Computed values

We ran r²SCAN on Nb6RhSb (Pm-3) and found that its interband imaginary permittivity ε″ at 0.5 eV is 111, its interband imaginary permittivity ε″ at 0.75 eV is 68, its interband imaginary permittivity ε″ at 1 eV is 44, its interband imaginary permittivity ε″ at 1.25 eV is 58, its interband imaginary permittivity ε″ at 1.5 eV is 61 and its interband imaginary permittivity ε″ at 2 eV is 34. When Li2In2SiSe6 (Cc) is calculated with r2SCAN+rVV10, the heat of formation is -0.89 eV atom⁻¹. We ran HSE on ScIn2Cl5 (C2/c) and found that its computed band gap is 3.03 eV. We ran GGA-PBEsol on Sc4AsTe4 (C2/m) and found that its incompressibility is 54 GPa. We ran r2SCAN+rVV10 on C10H10F2O4S2 (P-1) and found that its incompressibility is 14 GPa. We ran r²SCAN on Pd3B (Pnma) and found that its incompressibility is 191 GPa. When GdCuPb (P63mc) is calculated with r²SCAN, the V/N is 22.8 Å³/atom. When Ca3Ge3V2O12 (P-1) is calculated with r2SCAN+U, the average partial charge on calcium by Bader partitioning is 1.62 e, the average partial charge on germanium by Bader partitioning is 2.42 e, the average partial charge on vanadium by Bader partitioning is 2.01 e and the average partial charge on oxygen by Bader partitioning is -1.35 e. When Co3Ir (I4/mmm) is calculated with r²SCAN, the log-log slope of magnetic moment versus volume is 0.41 and the bulk modulus is 230 GPa. We ran r²SCAN on ZnGe2F6 (C2/c) and found that its conduction-band effective mass is 2.10 m_0. We ran r²SCAN on the (010) CaGaGeN3 surface (Cc) and found that its surface ionisation energy is 4.97 eV. When Cs2TlInCl6 (Fm-3m) is calculated with HSE, the computed band gap is 3.24 eV. We ran r²SCAN on Mg2Ru3O8 (C2/m) (remark: the magnetic order is undecided) and found that its maximum local moment m_max is 1.24 μ_B and its saturation magnetisation μ_0M_s is 0.49 T. When MnTa4S8 (P63/mmc) is calculated with r²SCAN, the N_3d(EF) of Mn in states/(eV·Mn atom) is 0.18, the N_5d(EF) of Ta in states/(eV·Ta atom) is 0.81 and the N_3p(EF) of S in states/(eV·S atom) is 0.12. When Sc2Te3 (P-1) is calculated with r2SCAN+rVV10, the elastic tensor component C24 is 0.7 GPa, the elastic tensor component C25 is -1.7 GPa, the elastic tensor component C26 is -0.5 GPa, the elastic tensor component C34 is 0.1 GPa, the elastic tensor component C35 is -0.1 GPa and the elastic tensor component C36 is -0.1 GPa. When CdZn4Te4Se (Imm2) (at 300 K) is calculated with r2SCAN+rVV10, the 50% thermal conductivity accumulation frequency is 29 cm⁻¹ and the 90% thermal conductivity accumulation frequency is 76 cm⁻¹.